Compound	Symmetry	Functional	Result
Be2TeSe	I-42d	HSE06+D3	cell volume 299.0 Å³; number of atoms in the cell 16
IrAl	P4/mmm, tetragonal	r²SCAN	cell volume 26.85 Å³; number of atoms in the cell 2; volume per atom 13.43 Å³
Hf2ON2	P1, triclinic	r²SCAN+rVV10	cell volume (Z = 8) 504.4 Å³
W5As4	I4/m, tetragonal	PET-OMAD-S (machine-learned potential)	cell volume 299.9 Å³; number of atoms in the cell 18
ScZn2Ge2	Cmcm	r²SCAN	cell volume (Z = 4) 330.4 Å³; volume per atom 16.52 Å³
ZrNbB4	Immm	PET-OMat-S (machine-learned potential)	cell volume (12 atoms) 117.5 Å³
Ga3AlPBi3	Cm, monoclinic	WC	cell volume (Z = 2) 465.5 Å³
BaCrSi2O6	I4/mmm, tetragonal	r²SCAN+rVV10	cell volume 558.4 Å³; number of atoms in the cell 40
Na3AuIn3O8	C2/m, monoclinic	r²SCAN	cell volume 394.2 Å³; number of formula units Z 2
MgTiN2	Pnma, orthorhombic	PET-OMat-S+D3(BJ) (machine-learned potential)	cell volume (16 atoms) 181.5 Å³
BaSrCa4Ru8Si8	P4/mmm	r²SCAN	cell volume 432.1 Å³; number of atoms in the cell 22
Bi2Se	P-3m1, trigonal	PBE+D3(BJ)	cell volume (12 atoms) 363.4 Å³; volume per atom 30.28 Å³
InSnF3	Cm, monoclinic	r²SCAN+rVV10	cell volume 192.4 Å³; number of atoms in the cell 10
CaPd2Al	Pmmn, orthorhombic	MACE-MPA-0 (machine-learned potential)	cell volume (Z = 2) 164.1 Å³
GeZn2O3	P63mc, hexagonal	r²SCAN	cell volume (Z = 2) 163.2 Å³
Hf2TaTiO8	P-4m2	PBE	cell volume (Z = 1) 130.7 Å³
Ti2NbN3	I4/mmm, tetragonal	LAK	cell volume (12 atoms) 122.8 Å³
V6WCr	P4/mmm, tetragonal	SevenNet-l3i5 (machine-learned potential)	cell volume 108.0 Å³; number of atoms in the cell 8
NdMg3Pt2	P6/mmm, hexagonal	r²SCAN	cell volume 121.0 Å³; number of atoms in the cell 6
MgAlB6	Cmce, orthorhombic	r²SCAN	cell volume 620.2 Å³; number of formula units Z 8; volume per atom 9.690 Å³
V2Se5	Pmmn, orthorhombic	r²SCAN+D3(BJ)	cell volume (14 atoms) 396.1 Å³; volume per atom 28.29 Å³
Cu	Fm-3m, cubic	PBE	cell volume (4 atoms) 48.26 Å³
Zr2TiGe6	C222, orthorhombic	PET-OMat-S (machine-learned potential)	cell volume (Z = 2) 319.2 Å³
Ni2CoIn2	P3m1, trigonal	PET-OMat-S (machine-learned potential)	cell volume (Z = 1) 80.17 Å³
Hf4O7Te	Pmm2, orthorhombic	MACE-MPA-0 (machine-learned potential)	cell volume (Z = 1) 177.8 Å³; volume per atom 14.81 Å³
GeSi7	P3m1, trigonal	GFN1-xTB (tight binding)	cell volume 178.2 Å³; number of formula units Z 1; volume per atom 22.27 Å³
ZrIrZn	Cmcm, orthorhombic	r²SCAN	cell volume (12 atoms) 204.5 Å³
K4HfSe4	P42/nmc	r²SCAN+rVV10	cell volume 612.2 Å³; number of formula units Z 2
Sc2Ir2Ga3Ge	Cm	r²SCAN	cell volume 266.6 Å³; number of atoms in the cell 16
NaLiTa2S4	P-3m1, trigonal	PBEsol	cell volume 131.0 Å³; number of formula units Z 1
ScNi2Ga	Fm-3m, cubic	r²SCAN	cell volume 214.6 Å³; number of formula units Z 4
AlInGa2As4	P-4m2, tetragonal	PBEsol	cell volume 387.2 Å³; number of atoms in the cell 16